Calculated properties

band alignment (HSE06, as a correction to r2SCAN+rVV10) gives the (013) surface of Lu2WO6 [P2/c] a limiting barrier from rutile TiO2 by HSE06 of -0.34 eV, a barrier for holes from rutile TiO2 by HSE06 of -0.34 eV and a barrier for electrons from rutile TiO2 by HSE06 at the most stable face of 1.70 eV.
r2SCAN predicts that the (112) surface of DyFe2SiC [Cmcm] (ending in Fe over Si) has a surface energy of 1.8 J/m².
r2SCAN gives Y4Pd12In [Im-3m] a field gradient Vzz (Y) of 0.45 ×10²¹ V/m², a field gradient's asymmetry (Y) of 0.00 and a field gradient Vzz (In) of 0.00 ×10²¹ V/m².
r2SCAN gives TiW5 [Cmmm] an interband ε2 (0.5 eV) of 52, an interband ε2 (0.75 eV) of 63, an interband ε2 (1 eV) of 44, an interband ε2 (1.25 eV) of 39, an interband ε2 (1.5 eV) of 32 and an interband ε2 (2 eV) of 24.